{"formula": "rhombohedral potassium hexafluoroarsenate", "sg": "R-3", "case": "-1.5% uniaxial strain along [0001]", "xc": "DFT-PBEsol", "lowest zone-center optical phonon frequency (negative if imaginary) [cm^-1]": 22.41, "average electronic part of the relative permittivity": 2.002, "directionally averaged long-wavelength refractive index": 1.415, "ne − no": 0.018}
{"formula": "orthorhombic Mg3MoP4", "sg": "Pmn21", "case": "-0.5% uniaxial strain along [100]", "xc": "DFT-PBEsol", "lowest zone-center optical phonon frequency (negative if imaginary) [cm^-1]": 44.49}
{"formula": "tetragonal rubidium aluminate", "sg": "I-42d", "xc": "DFT-PBEsol", "lowest zone-center optical phonon frequency (negative if imaginary) [cm^-1]": 69.70, "average electronic part of the relative permittivity": 2.904, "directionally averaged long-wavelength refractive index": 1.704, "ne − no": -0.010}
{"formula": "tetragonal Hg2GeSiAs4", "sg": "I-4", "case": "+2% uniaxial strain along [001], other dimensions held", "xc": "DFT-PBEsol", "lowest zone-center optical phonon frequency (negative if imaginary) [cm^-1]": 26.84}
{"formula": "CdSn2As2", "sg": "R-3m", "xc": "DFT (r2SCAN)", "lowest zone-center optical phonon frequency (negative if imaginary) [cm^-1]": 61.76}
{"formula": "W2Mo4C5Si", "sg": "P3m1", "xc": "DFT-PBEsol", "lowest zone-center optical phonon frequency (negative if imaginary) [cm^-1]": 79.80, "basal-plane ρe-ph at 300 K [μΩ·cm]": 19.67, "c-axis electron-phonon resistivity at 300 K [μΩ·cm]": 43.72, "electron-phonon coupling parameter": 0.374, "electron MFP at 300 K [nm]": 8.758}
{"formula": "monoclinic La6AsP3Se2", "sg": "C2", "case": "+2.4% biaxial strain in the (100) plane, other dimensions held", "xc": "DFT-PBEsol", "lowest zone-center optical phonon frequency (negative if imaginary) [cm^-1]": 88.01}
{"formula": "monoclinic tungsten diarsenide", "sg": "C2/m", "case": "+1.2% biaxial strain in the (010) plane", "xc": "DFT (r2SCAN)", "lowest zone-center optical phonon frequency (negative if imaginary) [cm^-1]": 116.1}
{"formula": "trigonal Rh3Ag2Sb", "sg": "P-3m1", "case": "-1.2% biaxial strain in the (0001) plane", "xc": "DFT-PBEsol", "lowest zone-center optical phonon frequency (negative if imaginary) [cm^-1]": 85.91}
{"formula": "monoclinic SiGe", "sg": "C2/m", "case": "at 2 GPa", "xc": "GFN1-xTB (tight binding)", "lowest zone-center optical phonon frequency (negative if imaginary) [cm^-1]": 59.85}
{"formula": "Ag2AuIn", "sg": "P4/mmm", "xc": "rev-vdW-DF2", "lowest zone-center optical phonon frequency (negative if imaginary) [cm^-1]": 70.42}
{"formula": "tetragonal Na2AgAsO4", "sg": "I-4", "xc": "MACE-MPA-0 (machine-learned potential)", "lowest zone-center optical phonon frequency (negative if imaginary) [cm^-1]": -50.46}
{"formula": "tetragonal Ba2HFCl2", "sg": "P-4m2", "xc": "DFT (r2SCAN)", "lowest zone-center optical phonon frequency (negative if imaginary) [cm^-1]": 81.51, "average electronic part of the relative permittivity": 3.106, "directionally averaged long-wavelength refractive index": 1.762, "ne − no": -0.005}
{"formula": "rhombohedral CGeSi8", "sg": "R3m", "xc": "DFT-PBEsol", "lowest zone-center optical phonon frequency (negative if imaginary) [cm^-1]": 67.12}
{"formula": "monoclinic Zn5S3Te2", "sg": "C2", "case": "-1.5% uniaxial strain along [010]", "xc": "DFT-PBEsol", "lowest zone-center optical phonon frequency (negative if imaginary) [cm^-1]": 72.53}
{"formula": "hexagonal Ti6BP2", "sg": "P-62m", "xc": "hybrid DFT (HSE06)", "lowest zone-center optical phonon frequency (negative if imaginary) [cm^-1]": 232.5}
{"formula": "tetragonal SrPd2SiP", "sg": "I4mm", "xc": "DFT (r2SCAN)", "lowest zone-center optical phonon frequency (negative if imaginary) [cm^-1]": 94.58}
{"formula": "orthorhombic SrAu2AlSn", "sg": "Imm2", "xc": "DFT (r2SCAN)", "lowest zone-center optical phonon frequency (negative if imaginary) [cm^-1]": 29.83}
{"formula": "hexagonal aluminum diboride", "sg": "P6/mmm", "xc": "MACE-MPA-0 (machine-learned potential)", "lowest zone-center optical phonon frequency (negative if imaginary) [cm^-1]": 245.0}
{"formula": "trigonal WCrSi2C4", "sg": "P3m1", "xc": "DFT-PBEsol", "lowest zone-center optical phonon frequency (negative if imaginary) [cm^-1]": 75.98}
{"formula": "cubic V2MoCr", "sg": "F-43m", "xc": "DFT (r2SCAN)", "lowest zone-center optical phonon frequency (negative if imaginary) [cm^-1]": 249.0}
{"formula": "Sc3PtIn2", "sg": "P4/mmm", "xc": "DFT-PBEsol", "lowest zone-center optical phonon frequency (negative if imaginary) [cm^-1]": 59.42}
{"formula": "trigonal SnGe4Pb", "sg": "P3m1", "xc": "PET-OMAD-S (machine-learned potential)", "remark": "metallic, and in good metals electrons carry most of the heat; the lattice part leaves out scattering by electrons, so may be too high", "lowest zone-center optical phonon frequency (negative if imaginary) [cm^-1]": 27.11, "mean κ_lat (T = 300 K) [W m-1 K-1]": 6.899, "basal-plane (⊥ c) lattice thermal conductivity at T = 300 K [W m-1 K-1]": 7.553, "κL,c(300 K) [W m-1 K-1]": 5.590, "isotopically pure lattice thermal conductivity κ_pure at 300 K, averaged over x, y and z [W m-1 K-1]": 7.110}
{"formula": "tetragonal Hf4Mo", "sg": "I4/m", "xc": "DFT (r2SCAN)", "lowest zone-center optical phonon frequency (negative if imaginary) [cm^-1]": 43.40}